DFT results

Q: What does PET-MAD-S 1.6 (machine-learned potential) give for hexagonal V₃Te₄ in P6₃/m?
A: The lowest optical phonon frequency at Γ (imaginary shown as negative) is 44.41 cm^-1.

Task: estimate the PET-MAD-S 1.6 (machine-learned potential) result for CuAu-ordered AgInSe2 in P-4m2.
Answer: lowest optical phonon frequency at Γ (imaginary shown as negative) 33.80 cm^-1, average lattice thermal conductivity at 300 K 1.185 W/(m K), κL perpendicular to c at 300 K 1.282 W/(m K), lattice thermal conductivity κL along c at 300 K 0.989 W/(m K) and average κL at 300 K (isotopically pure) 1.188 W/(m K)
As measured, AgInSe2 (I-42d) has a thermal conductivity of 3 W/(m K) (298 K). As measured, AgInSe2 (chalcopyrite, I-42d) has a thermal conductivity of 3 W/(m K) (300 K).